1. Ca<sub>5</sub>Si<sub>2</sub>N<sub>6</sub> (space group C2/c): r2SCAN Si–N nearest-neighbor distance 1.71 Å, Ca–N nearest-neighbor distance 2.31 Å